Calculations on CrLi2S3 (C2/c, monoclinic) with r2SCAN meta-GGA yield a unit cell volume of 758.4 Å³, a number of formula units Z of 8 and a volume per atom of 15.80 Å³.

Calculations on Ga3B3N4As2 (Amm2, orthorhombic) with r2SCAN+D3(BJ) yield a unit cell volume of 336.1 Å³ and a number of formula units Z of 2.

Calculations on RbNiCl3 (P63/mmc) with DFT (PBE) yield a unit cell volume of 261.8 Å³ and a number of atoms in the cell of 10.

With r2SCAN meta-GGA, we obtain for Al3Mo4 (P6/mmm, hexagonal) a unit cell volume (Z = 1) of 104.0 Å³.

Calculations on Mo2CuMgO8 (P2, monoclinic) with r2SCAN meta-GGA yield a unit cell volume (12 atoms) of 129.8 Å³.

Calculations on Co7Cu (P4/mmm, tetragonal) with MACE-MPA-0 (machine-learned potential) yield a unit cell volume of 88.31 Å³, a number of formula units Z of 1 and a volume per atom of 11.04 Å³.

Calculations on Al2Sc3N5 (C2/m, monoclinic) with DFT (PBEsol) yield a unit cell volume (20 atoms) of 201.6 Å³ and a volume per atom of 10.08 Å³.

With DFT-LDA, we obtain for Sb2S3 (C2/m, monoclinic) a unit cell volume of 457.4 Å³ and a number of atoms in the cell of 20.

With r2SCAN meta-GGA, we obtain for W4CoNiB4 (Pmmm) a unit cell volume of 102.0 Å³ and a number of formula units Z of 1.

With r2SCAN meta-GGA, we obtain for SrPbDyTaO6 (P21/c) a unit cell volume of 576.8 Å³ and a number of formula units Z of 4.

With r2SCAN meta-GGA, we obtain for μ-Co6Nb7 a unit cell volume (hexagonal axes, 39 atoms) of 560.4 Å³.

Calculations on HfNb2C2 (Immm) with r2SCAN+rVV10 yield a unit cell volume (10 atoms) of 138.0 Å³.

With DFT (PBEsol), we obtain for wurtzite ZnS (P63mc) a unit cell volume (4 atoms) of 77.00 Å³.

With r2SCAN meta-GGA, we obtain for PbSb2O6 (Pmma, orthorhombic) a unit cell volume (Z = 2) of 244.3 Å³.

With r2SCAN+rVV10, we obtain for Ti2O3F (Amm2, orthorhombic) a unit cell volume (12 atoms) of 129.8 Å³ and a volume per atom of 10.82 Å³.

With DFT (PBE), we obtain for CrMgLa2O6 (P2_1/c, monoclinic) a unit cell volume of 241.4 Å³ and a number of formula units Z of 2.

With MACE-MPA-0 (machine-learned potential), we obtain for Mg4PbSeTe4 (R3m, rhombohedral) a unit cell volume (hexagonal axes) of 1058 Å³ and a number of formula units Z of 3.

With DFT-LDA, we obtain for Ga3In2P5 (R3m, rhombohedral) a unit cell volume (hexagonal axes, 30 atoms) of 652.5 Å³.

Calculations on PbTl2Pd9 (P4/mmm, tetragonal) with r2SCAN meta-GGA yield a unit cell volume of 200.0 Å³ and a number of formula units Z of 1.

With HSE06 hybrid DFT, we obtain for HfCuTlS3 (Cmcm, orthorhombic) a unit cell volume (Z = 4) of 522.5 Å³ and a volume per atom of 21.77 Å³.

Calculations on Sr2CN2F2 (P-3m1, trigonal) with DFT (PBEsol) yield a unit cell volume of 116.1 Å³ and a number of atoms in the cell of 7.

With r2SCAN meta-GGA, we obtain for Ac2CuO4 (I4/mmm) a unit cell volume (Z = 2) of 204.0 Å³.

With r2SCAN+U+rVV10, we obtain for V2O5 (P4/nmm, tetragonal) a unit cell volume (Z = 2) of 175.7 Å³.

With SevenNet-l3i5 (machine-learned potential), we obtain for ZrTiPb2O6 (P4/mmm, tetragonal) a unit cell volume of 137.0 Å³, a number of formula units Z of 1 and a volume per atom of 13.70 Å³.

Calculations on SnSi4C5 (R3m, rhombohedral) with DFT (PBE) yield a unit cell volume (hexagonal axes) of 348.2 Å³, a number of formula units Z of 3 and a volume per atom of 11.61 Å³.

Calculations on TaNb5Te6 (P-62m) with MACE-MPA-0 (machine-learned potential) (remark: doubtful: it relaxed to a cell whose proportions differ from the given one's by over 8%) yield a unit cell volume (12 atoms) of 250.1 Å³.

Calculations on TlBi2MnO6 (P1) with r2SCAN+U yield a unit cell volume (10 atoms) of 142.6 Å³.

With r2SCAN meta-GGA, we obtain for Sr7Mg16CdO24 (Fmm2) a unit cell volume of 2323 Å³ and a number of formula units Z of 4.

Calculations on CeK3P2S8 (P2_1/c, monoclinic) with DFT (PBEsol) yield a unit cell volume of 1435 Å³, a number of formula units Z of 4 and a volume per atom of 25.63 Å³.

With BLYP, we obtain for zinc-blende GaAs (F-43m) a unit cell volume (Z = 4) of 203.8 Å³.

With r2SCAN meta-GGA, we obtain for Sc3TlSb2Te2 (R-3m) a unit cell volume (hexagonal axes) of 683.3 Å³, a number of atoms in the cell of 24 and a volume per atom of 28.47 Å³.

With SevenNet-l3i5 (machine-learned potential), we obtain for VMgPCl (P4/mmm, tetragonal) (remark: doubtful: it relaxed to a cell whose proportions differ from the given one's by over 8%) a unit cell volume of 75.43 Å³ and a number of formula units Z of 1.